Calculated properties

Formula; Symmetry; Functional; Remark; Total spin moment [μB/formula unit]
RbTaF6; Fm-3m; DFT-r2SCAN; -; 0.00
trigonal Hg2Mn4Se5Te; P3m1, #156; DFT (LDA); another spin order may be lower; 19.98
cubic Ca6BiO8; Fm-3m, #225; DFT-r2SCAN; the magnetic order is undecided; 0.39
Pd2BeAl; Fm-3m; DFT-PBEsol; -; 0.00